DFT (r2SCAN) run on K3Nb8O21 (No. 193) finished: unit cell volume = 878.1 Å³, number of formula units Z = 2
PET-OMat-S (machine-learned potential) run on Ca3Ag2 (No. 127) finished: unit-cell volume (10 atoms) = 292.8 Å³
r²SCAN+U run on Cs2KNp2O7 (No. 2) finished: volume of the unit cell = 445.0 Å³, number of formula units Z = 2
optB86b-vdW run on PtNiSi2 (No. 26) finished: unit cell volume = 109.1 Å³, number of atoms in the cell = 8
PBE+D3 run on T′-La2CuO4 (No. 139) finished: unit cell volume (Z = 2) = 203.4 Å³
DFT (r2SCAN) run on wurtzite CdTe finished: volume of the unit cell = 139.9 Å³, number of atoms in the cell = 4
r²SCAN+D3(BJ) run on TiPt2S3Se3 (No. 156) finished: conventional cell volume = 182.6 Å³, number of formula units Z = 1
hybrid DFT (HSE06) run on HfZrTa2Si2 (No. 107) finished: unit-cell volume = 214.9 Å³, number of formula units Z = 2, volume per atom = 17.90 Å³
DFT (r2SCAN) run on LiMnPtSn (No. 216) finished: volume of the unit cell = 254.9 Å³, number of atoms in the cell = 16
DFT (r2SCAN) run on YPd2Ga (No. 62) finished: unit cell volume = 291.2 Å³, number of atoms in the cell = 16
DFT (r2SCAN) run on CaNiRh2Ga4 (No. 166) finished: unit cell volume (hexagonal axes, Z = 3) = 397.0 Å³, volume per atom = 16.54 Å³
DFT (r2SCAN) run on Nb4Mo2Si3Ge (Amm2) finished: unit cell volume = 310.9 Å³, number of formula units Z = 2
PBE+U run on CsVOF4 (No. 62) finished: unit cell volume (Z = 4) = 529.8 Å³
r²SCAN+D4 run on As2Te2Se (No. 166) finished: volume of the unit cell (hexagonal axes, 15 atoms) = 402.4 Å³
DFT (r2SCAN) run on GdPt (No. 62) finished: cell volume V = 180.9 Å³, number of atoms in the cell = 8
r²SCAN+D4 run on LiPH2Se2 (No. 12) finished: cell volume (Z = 4) = 441.1 Å³
r²SCAN+rVV10 run on PbLa3Sb4Se4S8 (No. 6) finished: unit cell volume = 497.4 Å³, number of atoms in the cell = 20, volume per atom = 24.87 Å³
DFT-LDA run on Pt3ZrO (No. 221) finished: unit cell volume (5 atoms) = 75.15 Å³
AM05 run on Ca2RhNi2 (No. 71) finished: unit cell volume = 179.8 Å³, number of formula units Z = 2
DFT (PBEsol) run on RbNaHo2O4 (No. 187) finished: cell volume (8 atoms) = 122.3 Å³
DFT (r2SCAN) run on NaTlCa2F8 (Pmmm) finished: cell volume V = 160.9 Å³, number of formula units Z = 1
r²SCAN+rVV10 run on Hf3Zr6Ti3Fe2Se4 (P31m) finished: conventional cell volume = 326.9 Å³, number of formula units Z = 1, volume per atom = 18.16 Å³
DFT (r2SCAN) run on gamma′-TiNi3 finished: unit-cell volume (Z = 1) = 45.57 Å³, volume per atom = 11.39 Å³
DFT (r2SCAN) run on SrPd2Al9 (No. 141) finished: unit cell volume (Z = 4) = 834.2 Å³